an orthorhombic KAs (001)/cubic Tl2PtCl6 (110) junction was studied in r2SCAN+rVV10, where its work of separation per unit area equals 1.05 J m⁻², its closest atomic contact across the interface equals 2.92 angstrom and its interface dipole potential equals -3.33 eV.

a tetragonal AlInAs2 (112) [zincblende (110)]/tetragonal ZnGeAs2 (110) junction, lattice match 2 was studied in r2SCAN+rVV10, where its work of separation per unit interface area equals 1.61 J m⁻², its minimum atom–atom separation across the interface equals 2.41 angstrom and its interface dipole energy equals -0.17 eV.

Within r2SCAN+rVV10, a monoclinic NbSb2 (20-1)/monoclinic TaSb2 (20-1) junction is found to have a work of separation per unit area of 2.03 J m⁻², a closest atomic contact across the interface of 2.79 angstrom and a ΔΦ (NbSb2 relative to TaSb2) of -0.04 eV.

the Sn (100)/B-terminated aluminium diboride-type TiB2 (0001) interface was studied in r2SCAN+rVV10, where its interface separation energy equals 2.27 J m⁻², its W_adh (upper limit 2 × metal surface energy) equals 1.19 J m⁻², its equilibrium contact angle equals 0 deg and its interlayer distance at the interface equals 2.35 angstrom.

Within r2SCAN+rVV10, Fm-3m SrF2(110) on C2 BaTi2O5(10-1) is found to have a work of separation per unit area of 1.11 J m⁻², a closest atomic contact across the interface of 2.06 angstrom and an interface dipole potential of -1.56 eV.

P41212 SiO2(001) on Pca21 ZrO2(100) was studied in r2SCAN+rVV10, where its work of separation per unit area equals 3.12 J m⁻², its closest atomic contact across the interface equals 1.64 angstrom and its interface dipole potential equals 1.41 eV.

Within r2SCAN+rVV10, a cubic Pt (100)/cubic CsPbBr3 (100) junction (remark: this method failed a lab check: work of separation) is found to have a work of separation per unit area of 1.17 J m⁻².

a tetragonal In (110)/orthorhombic FeB (110) junction, lattice match 2 was studied in r2SCAN+rVV10, where its work of separation per unit area equals 1.92 J m⁻², its closest atomic contact across the interface equals 2.44 angstrom and its ΔΦ (In relative to FeB) equals -0.723 eV.

an orthorhombic TiB (001)/hexagonal TiSe (10-10) junction was studied in r2SCAN+rVV10, where its work of separation per unit area equals 2.67 J m⁻², its closest atomic contact across the interface equals 2.09 angstrom and its ΔΦ (TiB relative to TiSe) equals -0.16 eV.

a SiC (110) (F-43m)/tetragonal ZnF2 (110) junction was studied in r2SCAN+rVV10, where its work of separation per unit area equals 2.12 J m⁻², its closest atomic contact across the interface equals 1.71 angstrom and its interface dipole potential equals 0.44 eV.

Within r2SCAN+rVV10, a tetragonal MoSi2 (101)/cubic La2Hf2O7 (110) junction (remark: this method failed a lab check: work of separation) is found to have a work of separation per unit area of 0.876 J m⁻².

Within r2SCAN+rVV10, an orthorhombic MgSiN2 (010)/orthorhombic Ta3N5 (110) junction is found to have a work of separation per unit area of 2.00 J m⁻², a closest atomic contact across the interface of 1.73 angstrom and an interface dipole potential of -0.183 eV.

a rhombohedral MgTiO3 (01-12)/rhombohedral KPrO2 (10-14) junction was studied in r2SCAN+rVV10, where its work of separation per unit area equals 2.00 J m⁻², its closest atomic contact across the interface equals 1.97 angstrom and its interface dipole potential equals 2.50 eV.

Within r2SCAN+rVV10, a monoclinic MgGeO3 (110)/monoclinic Al2O3 (100) junction is found to have a work of separation per unit area of 0.68 J m⁻², a closest atomic contact across the interface of 1.87 angstrom and an interface dipole potential of 0.17 eV.

a cubic RbF (100)/cubic PbTiO3 (100) junction was studied in r2SCAN+rVV10, where its work of separation per unit area equals 1.64 J m⁻², its closest atomic contact across the interface equals 2.09 angstrom and its interface dipole potential equals -2.47 eV.

the Os (0001)/WC-terminated ζ-Fe2N-type W2C (110) interface was studied in r2SCAN+rVV10, where its interface separation energy equals 5.00 J m⁻², its W_adh (upper limit 2 × metal surface energy) equals 5.00 J m⁻², its equilibrium contact angle equals 68.1 deg and its interlayer distance at the interface equals 1.31 angstrom.